Q: What does LDA give for Hg2CdTe3 [I4/mmm]?
A: The D(E) averaged from about 0.2 eV below to about 0.2 eV above E<sub>F</sub> is 0.540 states/eV per atom.

Q: What does GGA-PBEsol give for the Y-Mn-In compound YMnIn [C2/m]?
A: The D(E) averaged from about 0.2 eV below to about 0.2 eV above E<sub>F</sub> is 0.662 states/eV per atom, the Voigt–Reuss–Hill shear modulus is 38.08 GPa, the Young's modulus (Voigt–Reuss–Hill average) is 99.36 GPa, the Poisson's ratio (Hill) is 0.305, the speed of sound (longitudinal, polycrystalline) is 4.412 km s⁻¹ and the polycrystalline transverse sound velocity is 2.339 km s⁻¹.

Task: estimate the GGA-PBEsol result for the Sr-Y-Mg-Co compound SrYMg<sub>4</sub>Co<sub>2</sub> [Amm2].
Answer: D(E) averaged from about 0.2 eV below to about 0.2 eV above E<sub>F</sub> 0.815 states/eV per atom

Q: What does r²SCAN give for the Gd-Mn-Co compound GdMnCo<sub>4</sub> [F-43m] (remark: not the ground state)?
A: The D(E) averaged from about 0.2 eV below to about 0.2 eV above E<sub>F</sub> is 1.055 states/eV per atom, the DOS spin polarization near E<sub>F</sub> is -68.55 % and the maximum site-projected spin moment is 6.809 μ_B.

Task: estimate the HSE06 result for the ruthenium nickel silicide Ru<sub>4</sub>NiSi<sub>5</sub> [C2/m].
Answer: D(E) averaged from about 0.2 eV below to about 0.2 eV above E<sub>F</sub> 0.348 states/eV per atom

Q: What does r²SCAN give for Ga<sub>5</sub>N<sub>2</sub>PAs<sub>2</sub> [R3m]?
A: The D(E) averaged from about 0.2 eV below to about 0.2 eV above E<sub>F</sub> is 0.052 states/eV per atom.

Q: What does HISS give for the zirconium titanium germanide ZrTiGe [P-62m]?
A: The D(E) averaged from about 0.2 eV below to about 0.2 eV above E<sub>F</sub> is 0.412 states/eV per atom.

Q: What does WC give for LaZn2GeC [Cmcm]?
A: The D(E) averaged from about 0.2 eV below to about 0.2 eV above E<sub>F</sub> is 0.418 states/eV per atom.

Q: What does HSE06 give for the zirconium niobium carbide ZrNb<sub>3</sub>C<sub>4</sub> [Pm-3m]?
A: The D(E) averaged from about 0.2 eV below to about 0.2 eV above E<sub>F</sub> is 0.297 states/eV per atom.

Task: estimate the r²SCAN result for the lanthanum copper oxide LaCuO<sub>3</sub> [R-3c] ((0001) plane strained biaxially by +0.5%).
Answer: D(E) averaged from about 0.2 eV below to about 0.2 eV above E<sub>F</sub> 0.260 states/eV per atom, strain energy E<sub>s</sub> 0.419 meV per atom and average in-plane normal stress (+ tensile, − compressive) 1.407 GPa

Q: What does r²SCAN give for HfMoTi2N4 [Pmm2]?
A: The D(E) averaged from about 0.2 eV below to about 0.2 eV above E<sub>F</sub> is 0.479 states/eV per atom.

Q: What does HSE06+D3(BJ) give for HfTiSe2Te2 [Cm]?
A: The D(E) averaged from about 0.2 eV below to about 0.2 eV above E<sub>F</sub> is 0.120 states/eV per atom.

Q: What does rMS-RPBEl give for a free-standing 2D crystal of Mo<sub>2</sub>Se<sub>3</sub>Te [Pm] (3-layer)?
A: The D(E) averaged from about 0.2 eV below to about 0.2 eV above E<sub>F</sub> is 0.179 states/eV per atom.

Q: What does optB88-vdW give for B19 VPt [Pmma]?
A: The D(E) averaged from about 0.2 eV below to about 0.2 eV above E<sub>F</sub> is 1.060 states/eV per atom and the Fermi velocity averaged over the Fermi surface is 3.056 10⁵ m/s.

Task: estimate the LDA result for the Co-Al compound Co<sub>2</sub>Al<sub>3</sub> [P-3m1].
Answer: D(E) averaged from about 0.2 eV below to about 0.2 eV above E<sub>F</sub> 0.779 states/eV per atom, Voigt–Reuss–Hill shear modulus 88.56 GPa, Young's modulus (Voigt–Reuss–Hill average) 223.4 GPa, single-crystal elastic constant C11 269.2 GPa, single-crystal elastic constant C12 111.7 GPa and single-crystal elastic constant C13 79.70 GPa

Q: What does r²SCAN give for BaRu2SiP [I4mm]?
A: The D(E) averaged from about 0.2 eV below to about 0.2 eV above E<sub>F</sub> is 0.409 states/eV per atom.